DFT results

- Rb3Ca2NpS6 (space group C2/m): r2SCAN+rVV10 shifted to the HSE06 gap refractive index extrapolated to infinite wavelength 2.15, clamped-ion dielectric permittivity ε(∞) 4.62, real refractive index (589 nm) 2.36, birefringence in the long-wavelength limit 0.089, refractive-index anisotropy at 589 nm 0.249, direct absorption onset at α = 1 μm⁻¹ 2.07 eV
- RaDyAgS3 (space group C2/m): r2SCAN+rVV10 shifted to the HSE06 gap refractive index extrapolated to infinite wavelength 2.42, clamped-ion dielectric permittivity ε(∞) 5.84, real refractive index (589 nm) 2.58, birefringence in the long-wavelength limit 0.025, refractive-index anisotropy at 589 nm 0.082, direct absorption onset at α = 1 μm⁻¹ 2.65 eV